r2SCAN run on Ni6P4Y (space group P-6m2) finished: electronic DOS at the Fermi energy = 0.37 per eV per atom
r2SCAN run on SrLa2Au (space group P4mm) finished: electronic DOS at the Fermi energy = 0.85 per eV per atom
r2SCAN run on AgGe2LaMg (space group I-4m2) finished: electronic DOS at the Fermi energy = 0.57 per eV per atom
r2SCAN+rVV10 run on Tl2AgHg2Br8 (space group C2/m) finished: electronic DOS at the Fermi energy = 0.14 per eV per atom
r2SCAN run on Ba3IrO9Ru2 (space group R-3m) finished: electronic DOS at the Fermi energy = 0.19 per eV per atom
r2SCAN run on CaIrPtSi2 (space group I-4m2) finished: electronic DOS at the Fermi energy = 0.33 per eV per atom
r2SCAN run on C3GaHf4 (space group P63/mmc) finished: electronic DOS at the Fermi energy = 0.15 per eV per atom
r2SCAN run on Y3Ag2In3 (space group P-62m) finished: electronic DOS at the Fermi energy = 0.55 per eV per atom
r2SCAN run on AgInMgPt (space group F-43m) finished: electronic DOS at the Fermi energy = 0.28 per eV per atom
r2SCAN+rVV10 run on AsGeMnO (space group P4/nmm) finished: electronic DOS at the Fermi energy = 0.37 per eV per atom
r2SCAN run on Au7In2Sb2Zn (space group I4/mmm) finished: electronic DOS at the Fermi energy = 0.36 per eV per atom
r2SCAN run on CSi2V4 (space group Pbam) finished: electronic DOS at the Fermi energy = 0.57 per eV per atom